| Formula | Space group | System | Method | Remark | Result |
|---|---|---|---|---|---|
| rhombohedral B2CaO6Sc | R-3 | - | r²SCAN | - | phonon contribution to the entropy (T = 50 K) 9 J/(mol K); phonon contribution to the entropy (T = 100 K) 41 J/(mol K); phonon contribution to the entropy (T = 200 K) 114 J/(mol K); phonon contribution to the entropy (T = 298 K) 175 J/(mol K); phonon contribution to the entropy (T = 600 K) 312 J/(mol K); phonon contribution to the entropy (T = 1000 K) 428 J/(mol K) |
| tetragonal Ni(VO)2(PO4)2·4H2O | I4/m | - | r²SCAN+U | - | C_V at 50 K 46 J/(mol K); C_V at 100 K 140 J/(mol K); C_V at 200 K 284 J/(mol K); C_V at 298 K 375 J/(mol K); C_V at 600 K 510 J/(mol K); C_V at 1000 K 575 J/(mol K) |
| triclinic intermetallic Ni4Pt2Ga | P1 | - | r²SCAN | - | energy above hull (E_hull) 85 meV per atom; crystal binding energy relative to isolated atoms 4.88 eV per atom; density of states at the Fermi level 0.74 per eV per atom; band-structure Sommerfeld coefficient γ_band 12.25 mJ/(mol K²); crystallographic density D_x 13.2 g/cm^3; E_form (SOC) -0.182 eV per atom |
| trigonal titanium vanadium lead sulfide (TiVPb2S8) | P-3m1 | - | PBEsol+DMFT | - | γ 60.05 mJ/(mol K²) |
| doubly substituted Pd5Al3 (Pd → Ni at 8 of 20 Pd sites, Al → Zn at 5 of 12 Al sites) | - | - | r²SCAN | it fails the test of stability | volumetric change from elements to compound -6.11 %; enthalpy of formation -0.5791 eV/atom; decomposition energy (compound minus competing phases) 0.0578 eV/atom |
| hexagonal BrCGd2 | P6_3/mmc | - | r²SCAN | - | energy above hull (E_hull) 0.0 meV per atom; crystal binding energy relative to isolated atoms 5.37 eV per atom; density of states at the Fermi level 0.25 per eV per atom; band-structure Sommerfeld coefficient γ_band 2.36 mJ/(mol K²); crystallographic density D_x 7.82 g/cm^3 |
| ScHf2Fe9 | R-3m | -4.5% uniaxial strain along [0001] | PBEsol+DMFT | - | γ 140.4 mJ/(mol K²) |
| AgNi2VS4 | P-42m | -1.2% uniaxial strain along [110] | PBEsol+DMFT | - | γ 66.280 mJ/(mol K²) |